| compound | space group | theory | remark | result |
|---|---|---|---|---|
| CoPd2Se6 (cobalt palladium selenide) | #12 | r2SCAN+rVV10 | elastically unstable | density 6.62 g/cm^3 |
| CaBi3Ge3Sb5O24 | P3 | r2SCAN meta-GGA | - | density 6.68 g/cm^3; energy relative to the most stable decomposition products 14 meV per atom; cohesive energy 4.53 eV/atom |
| NaSc6RhI12 (sodium scandium rhodium iodide) | #148 | r2SCAN+rVV10 | - | density 4.82 g/cm^3; energy relative to the most stable decomposition products 17 meV per atom; cohesive energy 3.80 eV/atom |
| La3RuSb (lanthanum ruthenium antimonide) | #221 | r2SCAN meta-GGA | - | density 6.669 g/cm^3; mean distance to the closest neighbouring atom 2.935 angstrom; a-axis lattice constant 5.420 angstrom; mean distance d_avg of the 6 nearest atoms from the Ru site 2.710 angstrom |